formula & space group & theory & mean distance from Mo to its 6 nearest neighbours [Å] \\
\hline
monoclinic MoF₃ (molybdenum(III) fluoride) & C2/m & r2SCAN+rVV10 & 2.036 \\